Calculated properties

LaSe₅ [Cmcm]; r²SCAN+D3(BJ); unit cell volume 693.5 Å³; number of atoms in the cell 24; volume per atom 28.90 Å³
RuNi [P4/mmm]; PBEsol; volume of the conventional unit cell (2 atoms) 23.82 Å³; volume per atom 11.91 Å³
Co₂LaAs₃ [C2/c]; r²SCAN+rVV10; unit cell volume 1664 Å³; number of formula units Z 16; volume per atom 17.33 Å³
Ca3Nb2O8 [R-3m]; MACE-MPA-0 (machine-learned potential); unit cell volume (hexagonal axes) 591.1 Å³; number of formula units Z 3